At the r2SCAN+SOC level, Bi2CaSrZn (space group Cmc2_1, #36) (remark: The undoped crystal's own electrons and holes change the coefficient by 10 μV/K or more up to 10¹⁹ per cm³ at 300 K, up to 10²⁰ at 600 K and up to 10²⁰ at 900 K, and the second set's often at heavier doping and lower temperature too. Those values, of which some even have their sign reversed, hang on the overlap, and on giving electrons and holes the same relaxation time. r2SCAN can close a real gap. HSE06 gives these bands no gap) shows a Seebeck coefficient along a at zero doping and T = 300 K of -44 μV K⁻¹, a Seebeck coefficient along a at zero doping and T = 600 K of -68 μV K⁻¹, a Seebeck coefficient along a at zero doping and T = 900 K of -81 μV K⁻¹, a Sb (undoped, 300 K) of 31 μV K⁻¹, a Sb (undoped, 600 K) of 52 μV K⁻¹ and a Sb (undoped, 900 K) of 68 μV K⁻¹.
At the r2SCAN level, AgGaSSe(110) (space group I2_12_12_1, #24) (top layer S, then AgGa, from the bulk band edges) shows a surface IP of 5.93 eV.
According to HSE06, ZrGeO4 (zirconium orthogermanate) (space group I4_1/amd, #141) has a computed Eg (direct) of 6.31 eV.
According to PET-OMAD-S (machine-learned potential), half-Heusler BiNiSc has a longitudinal acoustic velocity (polycrystalline average) of 4.376 km s⁻¹, a vt (polycrystal) of 2.548 km s⁻¹ and an elastic Debye temperature θD of 312.6 K.
At the HSE06 level, KPdF5 (space group C2/c) shows a computed Eg (direct) of 2.79 eV and a computed Eg (with SOC) of 2.73 eV.
At the r2SCAN+rVV10 level, BiCl6CsSn (space group P312, #149) shows an average Cs Bader charge of 0.90 e, an average Bi Bader charge of 1.77 e, an average Sn Bader charge of 1.35 e and an average Cl Bader charge of -0.67 e.
At the PBEsol level, BaNiGe (space group Pnma) shows an E_f of -0.52 eV/atom.
According to PET-OMat-S (machine-learned potential), Al2N3Sc (space group Immm, #71) has a mean atomic volume of 9.6 Å3/atom.
At the r2SCAN+rVV10 level, AgPdTe4 (space group P2/m, #10) shows an electronic DOS at the Fermi energy of 0.47 per eV per atom.
According to r2SCAN, NdPmO2Se (space group P3m1) has an electron density-of-states effective mass of 0.99 mₑ, an effective density of states for electrons at T = 300 K of 2.5e+19 cm^-3, an energy distance from the lowest conduction band to the next of 2.02 eV, an effective mass (holes) of 0.87 mₑ, a m*_DOS,h of 2.0 mₑ and a hole effective density of states (Nv) at 300 K of 6.9e+19 cm^-3.
According to PBEsol, MoRh (space group P4/mmm) has an elastic Debye temperature θD of 507.9 K.
According to PBEsol, a neutral S antisite on the Cl site (SCl) (next to 2 Gd) in Cl4Gd2S (space group C2/c, #15) (28-atom cell) has a total magnetic moment per cell of 57 Bohr magnetons and a largest local magnetic moment (spin contribution) of 6.936 Bohr magnetons.
According to r2SCAN, Ba3Zn4Sn4 (space group Immm) has a real part of the relative permittivity at 633 nm of 8.0 and an imaginary part of the dielectric function at 633 nm of 22.
At the r2SCAN level, chalcopyrite AGS (space group I-42d, #122) (remark: signs depend on the cell's orientation) shows an electronic term of the EO tensor element r41 of -1.60 pm/V and an electronic term of the EO tensor element r63 of -1.53 pm/V.
At the r2SCAN+U level, NaCa2PuBr8 (space group P2/m) shows a Ca quadrupolar coupling constant CQ (absolute value) of 0.662 MHz and a frequency of the uppermost Ca NQR line of 0.139 MHz.
At the r2SCAN+rVV10 shifted to the HSE06 gap level, C13H12Cl2O6Zn (space group P-1, #2) shows a direct absorption edge (α = 1 μm⁻¹) of 3.45 eV, a computed absorption edge offset above Eg of 0.06 eV, a direct absorption edge (α = 10 μm⁻¹) of 3.74 eV, a 589 nm absorption coefficient due to k-conserving transitions of 0.00 per μm and a η_max of an ideal 0.5 μm thick solar cell (direct transitions only) of 1.4 %.